Computed values

r²SCAN run on intermetallic Mg2ZnAl2 (space group No. 15) finished: shortest Zn–Zn bond length = 2.46 Å, Zn–Al nearest-neighbor distance = 2.60 Å, Mg–Zn nearest-neighbor distance = 2.86 Å
r2SCAN+rVV10 run on LiPaCl5 (lithium protactinium chloride) (space group No. 15) finished: Li–Cl nearest-neighbor distance = 2.36 Å, Pa–Cl nearest-neighbor distance = 2.61 Å
r²SCAN run on V6Ga2N (vanadium gallium nitride) (space group No. 139) finished: V–N nearest-neighbor distance = 1.94 Å, V–Ga nearest-neighbor distance = 2.67 Å
r2SCAN+rVV10 run on PdLa4Se2S (space group No. 10) finished: La–Pd nearest-neighbor distance = 2.94 Å, La–S nearest-neighbor distance = 2.95 Å, La–Se nearest-neighbor distance = 3.02 Å
r2SCAN+rVV10 run on C32H28CuN4O8 (space group No. 2) finished: H–C nearest-neighbor distance = 1.07 Å, C–O nearest-neighbor distance = 1.21 Å, shortest C–C bond length = 1.35 Å, N–C nearest-neighbor distance = 1.37 Å, N–Cu nearest-neighbor distance = 2.00 Å
r²SCAN run on intermetallic Mg2Au3 (space group No. 139) finished: Mg–Au nearest-neighbor distance = 2.77 Å
r²SCAN run on intermetallic Ti2MnGa (space group No. 123) finished: Ti–Mn nearest-neighbor distance = 2.58 Å, Ti–Ga nearest-neighbor distance = 2.71 Å
r²SCAN run on intermetallic LaAu8Al2 (space group No. 2) finished: Au–Al nearest-neighbor distance = 2.56 Å, La–Au nearest-neighbor distance = 3.15 Å